Simulation summary

## SrMoON2 (P1)
r2SCAN results
electron DOS mass m_de: 2.6 m0
effective density of states in the conduction band at 300 K: 1e+20 per cm³
gap to the next-higher conduction band: 0.32 eV
m_h*: 1.3 m0
density of states effective mass of holes: 1.7 m0
effective density of states at the valence band edge at 300 K: 5.3e+19 per cm³

## triclinic Mn3Li2F8 (#2)
r2SCAN+U results
electron DOS mass m_de: 0.36 m0
effective density of states in the conduction band at 300 K: 5.5e+18 per cm³
energy separation to the next conduction band of the same spin: 1.78 eV
spin splitting between the conduction band edges: 0.37 eV
m_h*: 17 m0
density of states effective mass of holes: 8.8 m0

## trigonal KRbTeO3 (#147)
r2SCAN results
electron DOS mass m_de: 2.1 m0
effective density of states in the conduction band at 300 K: 7.6e+19 per cm³
gap to the next-higher conduction band: 0.74 eV
m_h*: 4.3 m0
density of states effective mass of holes: 4.5 m0
effective density of states at the valence band edge at 300 K: 2.4e+20 per cm³

## orthorhombic AlBiSr2Se5 (#36)
r2SCAN+rVV10 results
electron DOS mass m_de: 2.0 m0
effective density of states in the conduction band at 300 K: 7.1e+19 per cm³
gap to the next-higher conduction band: 0.00 eV
m_h*: 0.85 m0
density of states effective mass of holes: 1.4 m0
effective density of states at the valence band edge at 300 K: 4.2e+19 per cm³

## monoclinic C17H15CdNO6 (#15)
r2SCAN+rVV10 results
electron DOS mass m_de: 17 m0
effective density of states in the conduction band at 300 K: 1.8e+21 per cm³
gap to the next-higher conduction band: 0.00 eV
m_h*: 22 m0
density of states effective mass of holes: 16 m0
effective density of states at the valence band edge at 300 K: 1.6e+21 per cm³

## K2Hg2IrO6 (C2/m)
r2SCAN results
electron DOS mass m_de: 10 m0
effective density of states in the conduction band at 300 K: 8e+20 per cm³
energy separation to the next conduction band of the same spin: 0.35 eV
m_h*: 18 m0
density of states effective mass of holes: 17 m0
effective density of states at the valence band edge at 300 K: 1.7e+21 per cm³

## monoclinic V3NbO8 (#8)
r2SCAN+U results
electron DOS mass m_de: 13 m0
effective density of states in the conduction band at 300 K: 1.2e+21 per cm³
energy separation to the next conduction band of the same spin: 0.16 eV
m_h*: 28 m0
density of states effective mass of holes: 15 m0
effective density of states at the valence band edge at 300 K: 1.4e+21 per cm³

## BaScBS4 (P21/m)
r2SCAN results
electron DOS mass m_de: 1.8 m0
effective density of states in the conduction band at 300 K: 5.9e+19 per cm³
gap to the next-higher conduction band: 0.38 eV
m_h*: 0.91 m0
density of states effective mass of holes: 1.7 m0
effective density of states at the valence band edge at 300 K: 5.6e+19 per cm³

## triclinic Ti2Mn3LiO10 (#1)
r2SCAN+U results
electron DOS mass m_de: 13 m0
effective density of states in the conduction band at 300 K: 1.2e+21 per cm³
energy separation to the next conduction band of the same spin: 0.02 eV
m_h*: 4.7 m0
density of states effective mass of holes: 6.9 m0
effective density of states at the valence band edge at 300 K: 4.5e+20 per cm³

## monoclinic AuCs6H3Br2 (#12)
r2SCAN+rVV10 results
electron DOS mass m_de: 1.4 m0
effective density of states in the conduction band at 300 K: 4.3e+19 per cm³
gap to the next-higher conduction band: 0.54 eV
m_h*: 2.3 m0
density of states effective mass of holes: 3.3 m0
effective density of states at the valence band edge at 300 K: 1.5e+20 per cm³

## trigonal Ba3OS2 (#164)
r2SCAN+rVV10 results
electron DOS mass m_de: 1.1 m0
effective density of states in the conduction band at 300 K: 3e+19 per cm³
gap to the next-higher conduction band: 1.50 eV
m_h*: 1.1 m0
density of states effective mass of holes: 2.3 m0
effective density of states at the valence band edge at 300 K: 9e+19 per cm³

## monoclinic NpCuCl5 (#15)
r2SCAN+rVV10 results
electron DOS mass m_de: 6.5 m0
effective density of states in the conduction band at 300 K: 4.1e+20 per cm³
energy separation to the next conduction band of the same spin: 0.00 eV
spin splitting between the conduction band edges: 0.81 eV
m_h*: 7.4 m0
density of states effective mass of holes: 5.6 m0

## orthorhombic NbMg2AcN4 (#31)
r2SCAN results
electron DOS mass m_de: 0.60 m0
effective density of states in the conduction band at 300 K: 1.2e+19 per cm³
gap to the next-higher conduction band: 0.69 eV
m_h*: 1.8 m0
density of states effective mass of holes: 4.0 m0
effective density of states at the valence band edge at 300 K: 2e+20 per cm³

## tetragonal InAgGeSe4 (#82)
r2SCAN+rVV10 results
electron DOS mass m_de: 0.20 m0
effective density of states in the conduction band at 300 K: 2.2e+18 per cm³
gap to the next-higher conduction band: 1.25 eV
m_h*: 1.1 m0
density of states effective mass of holes: 2.2 m0
effective density of states at the valence band edge at 300 K: 8.2e+19 per cm³

## monoclinic CuRbF4 (#14)
r2SCAN results
electron DOS mass m_de: 7.1 m0
effective density of states in the conduction band at 300 K: 4.7e+20 per cm³
gap to the next-higher conduction band: 0.00 eV
m_h*: 3.6 m0
density of states effective mass of holes: 7.2 m0
effective density of states at the valence band edge at 300 K: 4.8e+20 per cm³

## rhombohedral PuAg3Cl6 (#148)
r2SCAN+rVV10 results
electron DOS mass m_de: 13 m0
effective density of states in the conduction band at 300 K: 1.2e+21 per cm³
energy separation to the next conduction band of the same spin: 0.00 eV
spin splitting between the conduction band edges: 1.23 eV
density of states effective mass of holes: 20 m0
effective density of states at the valence band edge at 300 K: 2.2e+21 per cm³

## RbLi2AsS4 (I-42m)
r2SCAN results
electron DOS mass m_de: 0.67 m0
effective density of states in the conduction band at 300 K: 1.4e+19 per cm³
gap to the next-higher conduction band: 2.13 eV
m_h*: 2.6 m0
density of states effective mass of holes: 5.0 m0
effective density of states at the valence band edge at 300 K: 2.8e+20 per cm³

## Rb4Be3O5 (C2/c)
r2SCAN results
electron DOS mass m_de: 0.45 m0
effective density of states in the conduction band at 300 K: 7.6e+18 per cm³
gap to the next-higher conduction band: 1.30 eV
m_h*: 14 m0
density of states effective mass of holes: 16 m0
effective density of states at the valence band edge at 300 K: 1.6e+21 per cm³

## BaMnSe2 (P21/c)
r2SCAN+rVV10 results
electron DOS mass m_de: 9.6 m0
effective density of states in the conduction band at 300 K: 7.4e+20 per cm³
energy separation to the next conduction band of the same spin: 0.00 eV
m_h*: 8.4 m0
density of states effective mass of holes: 12 m0
effective density of states at the valence band edge at 300 K: 1.1e+21 per cm³

## Sc2CF2 (P-3m1)
r2SCAN+rVV10 results
electron DOS mass m_de: 1.8 m0
effective density of states in the conduction band at 300 K: 6.1e+19 per cm³
gap to the next-higher conduction band: 2.76 eV
m_h*: 2.0 m0
density of states effective mass of holes: 5.4 m0
effective density of states at the valence band edge at 300 K: 3.1e+20 per cm³

## monoclinic Nb13NaO33 (#12)
r2SCAN results
electron DOS mass m_de: 1.6 m0
effective density of states in the conduction band at 300 K: 5e+19 per cm³
gap to the next-higher conduction band: 0.09 eV
m_h*: 7.6 m0
density of states effective mass of holes: 6.6 m0
effective density of states at the valence band edge at 300 K: 4.3e+20 per cm³

## trigonal OsLiNaBr6 (#163)
r2SCAN+rVV10 results
electron DOS mass m_de: 7.8 m0
effective density of states in the conduction band at 300 K: 5.4e+20 per cm³
energy separation to the next conduction band of the same spin: 0.00 eV
m_h*: 4.7 m0
density of states effective mass of holes: 3.6 m0
effective density of states at the valence band edge at 300 K: 1.7e+20 per cm³

## Pb4ScTa3O13 (R3m)
r2SCAN results
electron DOS mass m_de: 0.40 m0
effective density of states in the conduction band at 300 K: 6.3e+18 per cm³
gap to the next-higher conduction band: 1.91 eV
m_h*: 4.5 m0
density of states effective mass of holes: 9.4 m0
effective density of states at the valence band edge at 300 K: 7.2e+20 per cm³

## orthorhombic Y2CaSe4 (#63)
r2SCAN+rVV10 results
electron DOS mass m_de: 0.74 m0
effective density of states in the conduction band at 300 K: 1.6e+19 per cm³
gap to the next-higher conduction band: 0.03 eV
m_h*: 0.70 m0
density of states effective mass of holes: 1.0 m0
effective density of states at the valence band edge at 300 K: 2.6e+19 per cm³

## tetragonal NiCu2PS4 (#82)
r2SCAN results
electron DOS mass m_de: 6.2 m0
effective density of states in the conduction band at 300 K: 3.9e+20 per cm³
energy separation to the next conduction band of the same spin: 0.64 eV
m_h*: 0.75 m0
density of states effective mass of holes: 0.73 m0
effective density of states at the valence band edge at 300 K: 1.6e+19 per cm³

## C14H18Br2N2O2 (P21/c)
r2SCAN+rVV10 results
electron DOS mass m_de: 7.0 m0
effective density of states in the conduction band at 300 K: 4.6e+20 per cm³
gap to the next-higher conduction band: 0.00 eV
m_h*: 17 m0
density of states effective mass of holes: 12 m0
effective density of states at the valence band edge at 300 K: 1.1e+21 per cm³

## hexagonal Ru2NdBa3O9 (#176)
r2SCAN results
electron DOS mass m_de: 2.3 m0
effective density of states in the conduction band at 300 K: 8.7e+19 per cm³
energy separation to the next conduction band of the same spin: 0.03 eV
m_h*: 12 m0
density of states effective mass of holes: 12 m0
effective density of states at the valence band edge at 300 K: 1e+21 per cm³

## RaCe2VO5 (Immm)
r2SCAN+U results
electron DOS mass m_de: 1.3 m0
effective density of states in the conduction band at 300 K: 3.8e+19 per cm³
energy separation to the next conduction band of the same spin: 0.25 eV
m_h*: 8.4 m0
density of states effective mass of holes: 9.4 m0
effective density of states at the valence band edge at 300 K: 7.2e+20 per cm³

## monoclinic YHo2Rb3Se6 (#12)
r2SCAN+rVV10 results
electron DOS mass m_de: 1.3 m0
effective density of states in the conduction band at 300 K: 3.8e+19 per cm³
gap to the next-higher conduction band: 0.35 eV
m_h*: 0.73 m0
density of states effective mass of holes: 1.4 m0
effective density of states at the valence band edge at 300 K: 4.3e+19 per cm³

## rhombohedral InBiNa2Br6 (#146)
r2SCAN+rVV10 results
electron DOS mass m_de: 6.6 m0
effective density of states in the conduction band at 300 K: 4.2e+20 per cm³
gap to the next-higher conduction band: 0.00 eV
m_h*: 1.2 m0
density of states effective mass of holes: 1.1 m0
effective density of states at the valence band edge at 300 K: 2.9e+19 per cm³

## monoclinic Gd2CaPo4 (#10)
r2SCAN+rVV10 results
electron DOS mass m_de: 0.61 m0
effective density of states in the conduction band at 300 K: 1.2e+19 per cm³
energy separation to the next conduction band of the same spin: 0.06 eV
m_h*: 0.52 m0
density of states effective mass of holes: 0.64 m0
effective density of states at the valence band edge at 300 K: 1.3e+19 per cm³

## orthorhombic MnGd2SbO7 (#74)
r2SCAN+U results
electron DOS mass m_de: 0.65 m0
effective density of states in the conduction band at 300 K: 1.3e+19 per cm³
energy separation to the next conduction band of the same spin: 1.56 eV
spin splitting between the conduction band edges: 1.97 eV
m_h*: 2.1 m0
density of states effective mass of holes: 2.8 m0